Computed values

TlPbI$_3$ (Cmcm, orthorhombic) was studied in r2SCAN+rVV10, where its net magnetic moment equals 0.00 μB per formula unit. Within r2SCAN+rVV10, HgIn$_2$Te$_4$ (P$\bar{4}$2m, tetragonal) is found to have a net moment of 0.00 μB/formula unit. Within PBEsol+SOC, Pt3Ni2Cu (P4/mmm) is found to have a magnetic moment of 1.82 μB/formula unit. Within r2SCAN, Cs$_2$Mg(CO$_3$)$_2$ (R$\bar{3}$m, rhombohedral) is found to have a magnetic moment of 0.00 μB per formula unit.